Simulation summary

Crystal & Space group & Functional & Atomisation energy per atom [eV/atom] & ρ_calc [g/cm3] & E_form (SOC) [eV/atom] \\
\hline
Rb₂CdNp₃S₈ & Cm, #8 & r2SCAN+rVV10 & 4.60 & 4.70 & -1.589 \\
Cs₂Na₂USe₄ & C2/m, #12 & r2SCAN+rVV10 & 3.75 & 5.02 & -1.459 \\